DFT results

PbZnTi2O6 (C2/c) by r2SCAN → energy above hull 70 meV/atom, cohesive energy 5.60 eV/atom, density 5.25 g/cm³, formation energy with spin-orbit coupling -2.501 eV/atom
LiGeVO5 (P21/m) by r2SCAN → energy above hull 53 meV/atom, cohesive energy 5.25 eV/atom, density 3.63 g/cm³